Simulation summary

With r2SCAN, we obtain for RbRh(PO4)2 [C2/m] a net spin moment of 0.00 Bohr magnetons per atom.

Calculations on Sc2GeTe4 [I-42d] with r²SCAN+rVV10 yield a net spin moment of 0.00 Bohr magnetons per atom.

With r²SCAN+U, we obtain for Ba4Co6F19 [C2] a net spin moment of 0.03 Bohr magnetons per atom.

Calculations on GaAm2SbO7 [Imma] with r2SCAN yield a net spin moment of 1.09 Bohr magnetons per atom.

Calculations on ZrVS3Se [Pm] with optB88-vdW+SOC yield a net spin moment of 0.17 Bohr magnetons per atom.

With r2SCAN, we obtain for ZrTa3C4 [R-3m] a net spin moment of 0.00 Bohr magnetons per atom.

With r²SCAN+U, we obtain for Ac2CuRuO6 [I4/m] a net spin moment of 0.00 Bohr magnetons per atom.

Calculations on Cr2Co3Ir3 [Pm] with r2SCAN yield a net spin moment of 0.18 Bohr magnetons per atom.

Calculations on Pb2ZnFeO6 [R3] with r²SCAN+U yield a net spin moment of 0.00 Bohr magnetons per atom.

Calculations on Hf3V [Fm-3m] with r2SCAN (remark: doubtful: the run may have ended in a false, metastable or unconverged electronic or spin state) yield a net spin moment of 0.00 Bohr magnetons per atom.

Calculations on Cs2NaYbI6 [Fm-3m] with r²SCAN+rVV10 yield a net spin moment of 0.10 Bohr magnetons per atom.

With r2SCAN, we obtain for 2H-vanadium disulfide a net spin moment of 0.00 Bohr magnetons per atom.

Calculations on Ca7In2O10 [P-1] with r2SCAN yield a net spin moment of 0.00 Bohr magnetons per atom.

With OFR2, we obtain for Ni2TiAl [Fm-3m] a net spin moment of 0.00 Bohr magnetons per atom.

Calculations on ZrCo12B6 [R-3m] with r2SCAN yield a net spin moment of 0.49 Bohr magnetons per atom.

Calculations on titania [P-3m1] with r2SCAN yield a net spin moment of 0.00 Bohr magnetons per atom.

Calculations on MnPd11 [Immm] with r2SCAN yield a net spin moment of 0.68 Bohr magnetons per atom.

Calculations on Cr2MnZn [P4mm] with r2SCAN yield a net spin moment of 0.00 Bohr magnetons per atom.

With r2SCAN, we obtain for RhPd3 [Pm-3m] a net spin moment of 0.62 Bohr magnetons per atom.

With r2SCAN, we obtain for Be4GaO4N [Imm2] a net spin moment of 0.00 Bohr magnetons per atom.

With r²SCAN+U, we obtain for TlPbUBr6 [P-31c] a net spin moment of 0.33 Bohr magnetons per atom.

Calculations on La2Sn5 [Cmmm] with r²SCAN+rVV10 yield a net spin moment of 0.00 Bohr magnetons per atom.

With r2SCAN, we obtain for Si5As6H2 [I-43m] a net spin moment of 0.00 Bohr magnetons per atom.

With HSE06, we obtain for the (10-10) surface plane of TiPdIn [P-62m] (11.0 Å thick film) a net spin moment of 0.30 Bohr magnetons per atom.